DFT results

- cesium magnesium bismuth antimonide (CsMg4BiSb2) [P4/mmm, No. 123]: r2SCAN+rVV10 volume of the conventional unit cell 258.6 Å³, number of atoms in the cell 8
- InGaP2O8 [C2, No. 5]: BEEF-vdW volume of the conventional unit cell (24 atoms) 368.6 Å³, volume per atom 15.36 Å³
- SnH3Cl [Cmc21, No. 36]: vdW-DF volume of the conventional unit cell (Z = 4) 397.4 Å³
- SnGeO4 [I-4m2, No. 119]: CHGNet 0.3.0 (machine-learned potential) volume of the conventional unit cell 151.9 Å³, number of atoms in the cell 12
- Nb-Ru-Co compound Nb2RuCo3 [P63/mmc, No. 194]: r²SCAN volume of the conventional unit cell (Z = 2) 161.9 Å³
- Zr-Al compound Zr3Al [Pm-3m, No. 221]: EAM (force field) volume of the conventional unit cell (Z = 1) 89.52 Å³, volume per atom 22.38 Å³
- potassium magnesium yttrium nitride (KMgYN2) [P-4m2, No. 115]: TPSS volume of the conventional unit cell 110.2 Å³, number of atoms in the cell 5, volume per atom 22.03 Å³
- Ga2Sb2Te5 [P-3m1, No. 164]: r2SCAN+rVV10 volume of the conventional unit cell (Z = 1) 264.2 Å³
- Ta2Co3Be [P63/mmc]: r²SCAN volume of the conventional unit cell (12 atoms) 144.7 Å³
- Ca-Mg-Ag compound CaMgAg2 [P4/mmm, No. 123]: r²SCAN volume of the conventional unit cell (Z = 1) 86.12 Å³, volume per atom 21.53 Å³
- ZnSe2O5 [Pbcn, No. 60]: r²SCAN volume of the conventional unit cell 429.8 Å³, number of formula units Z 4
- V2Co3Ni [Cmmm]: r²SCAN volume of the conventional unit cell 133.4 Å³, number of atoms in the cell 12, volume per atom 11.12 Å³
- tantalum niobium telluride (Ta2Nb3Te4) [Cm, No. 8]: MACE-MPA-0 (machine-learned potential) volume of the conventional unit cell (18 atoms) 387.4 Å³
- Pb2Zn2S3Se [R3m, No. 160]: r²SCAN volume of the conventional unit cell (hexagonal axes) 648.1 Å³, number of formula units Z 3
- CuAu-ordered CuAlS2: r²SCAN volume of the conventional unit cell (4 atoms) 73.26 Å³
- Cu15Se8 [Pmn21]: r²SCAN volume of the conventional unit cell (Z = 2) 774.6 Å³
- ZnCdGeSe4 [I-4, No. 82]: LDA volume of the conventional unit cell 343.5 Å³, number of atoms in the cell 14
- Al2Zr2TeSe [P4mm, No. 99]: PET-OMat-S (machine-learned potential) volume of the conventional unit cell 133.3 Å³, number of atoms in the cell 6
- Li-In compound Li2In3 [P4/m, No. 83]: PBEsol volume of the conventional unit cell 206.6 Å³, number of formula units Z 2
- Ni-Cu-Zn compound NiCu2Zn [Fm-3m, No. 225]: r²SCAN volume of the conventional unit cell (16 atoms) 185.2 Å³
- yttrium hafnium nitride (Y2Hf2N3) [C2/m, No. 12]: r²SCAN volume of the conventional unit cell 212.0 Å³, number of formula units Z 2
- LuZr8 [P6/mmm]: MACE-MPA-0 (machine-learned potential) volume of the conventional unit cell 212.1 Å³, number of atoms in the cell 9
- NaAsS2 [C2/c]: r²SCAN volume of the conventional unit cell (Z = 4) 361.6 Å³
- niobium molybdenum boride (NbMoB3) [Cmcm, No. 63]: r²SCAN volume of the conventional unit cell 193.2 Å³, number of atoms in the cell 20
- Sc-Co-Pd compound Sc3CoPd2 [P4/mmm, No. 123]: PBEsol volume of the conventional unit cell 98.78 Å³, number of atoms in the cell 6
- hafnium titanium molybdenum sulfide (HfTiMo2S8) [C2/m, No. 12]: r²SCAN volume of the conventional unit cell 467.3 Å³, number of formula units Z 2
- Lu-Cr-Ga compound Lu4Cr3Ga16 [P4/mmm, No. 123]: PBE volume of the conventional unit cell 417.9 Å³, number of formula units Z 1
- Bi5SbTe6 [P3m1, No. 156]: GFN1-xTB (tight binding) volume of the conventional unit cell 363.2 Å³, number of atoms in the cell 12
- Cs2SrGe2Se4 [C2/m, No. 12]: SevenNet-0 (machine-learned potential) volume of the conventional unit cell 630.5 Å³, number of atoms in the cell 18
- ScGaN2 [P3m1]: RPBE volume of the conventional unit cell 53.83 Å³, number of atoms in the cell 4
- SrTiIrAl [F-43m]: PBEsol volume of the conventional unit cell (16 atoms) 285.0 Å³
- gallium scandium aluminum nitride (Ga4ScAlN6) [Cm, No. 8]: PBE volume of the conventional unit cell (24 atoms) 288.6 Å³